Simulation summary

SrAgAl₃ (space group Cmcm, No. 63) by r2SCAN meta-GGA → intensity reflection coefficient at 450 nm 50 %, intensity reflection coefficient at 550 nm 56 %, intensity reflection coefficient at 633 nm 58 %, intensity reflection coefficient at 650 nm 58 %
LiPd2Al4 (space group R-3m) by r2SCAN meta-GGA → intensity reflection coefficient at 450 nm 30 %, intensity reflection coefficient at 550 nm 52 %, intensity reflection coefficient at 633 nm 85 %, intensity reflection coefficient at 650 nm 86 %
ScPdZnAl (space group F4̄3m, No. 216) by r2SCAN meta-GGA → intensity reflection coefficient at 450 nm 33 %, intensity reflection coefficient at 550 nm 49 %, intensity reflection coefficient at 633 nm 63 %, intensity reflection coefficient at 650 nm 65 %
Sc₈As₃PS₃ (space group R3̄m, No. 166) by r2SCAN meta-GGA → intensity reflection coefficient at 450 nm 34 %, intensity reflection coefficient at 550 nm 29 %, intensity reflection coefficient at 633 nm 27 %, intensity reflection coefficient at 650 nm 26 %
Nb₂RhAu (space group P4/mmm, No. 123) by r2SCAN meta-GGA → intensity reflection coefficient at 450 nm 51 %, intensity reflection coefficient at 550 nm 64 %, intensity reflection coefficient at 633 nm 68 %, intensity reflection coefficient at 650 nm 68 %
Ba₂Bi₄Sb (space group I4/mmm, No. 139) by r2SCAN+rVV10 → intensity reflection coefficient at 450 nm 58 %, intensity reflection coefficient at 550 nm 65 %, intensity reflection coefficient at 633 nm 78 %, intensity reflection coefficient at 650 nm 79 %
LaY₅Al₆ (space group Immm, No. 71) by r2SCAN meta-GGA → intensity reflection coefficient at 450 nm 62 %, intensity reflection coefficient at 550 nm 62 %, intensity reflection coefficient at 633 nm 62 %, intensity reflection coefficient at 650 nm 63 %
YScPdPt (space group Amm2) by r2SCAN meta-GGA → intensity reflection coefficient at 450 nm 45 %, intensity reflection coefficient at 550 nm 48 %, intensity reflection coefficient at 633 nm 52 %, intensity reflection coefficient at 650 nm 52 %
RhPtGe₂ (space group P2₁/m, No. 11) by r2SCAN meta-GGA → intensity reflection coefficient at 450 nm 52 %, intensity reflection coefficient at 550 nm 52 %, intensity reflection coefficient at 633 nm 51 %, intensity reflection coefficient at 650 nm 51 %
MgTa2Ru5B2 (space group P4/mbm) by r2SCAN meta-GGA → intensity reflection coefficient at 450 nm 54 %, intensity reflection coefficient at 550 nm 54 %, intensity reflection coefficient at 633 nm 50 %, intensity reflection coefficient at 650 nm 50 %
Y₃SnB (space group Pm3̄m, No. 221) by r2SCAN meta-GGA → intensity reflection coefficient at 450 nm 40 %, intensity reflection coefficient at 550 nm 43 %, intensity reflection coefficient at 633 nm 47 %, intensity reflection coefficient at 650 nm 47 %
LaYSe₂ (space group R3m, No. 160) by r2SCAN+rVV10 → intensity reflection coefficient at 450 nm 19 %, intensity reflection coefficient at 550 nm 25 %, intensity reflection coefficient at 633 nm 45 %, intensity reflection coefficient at 650 nm 50 %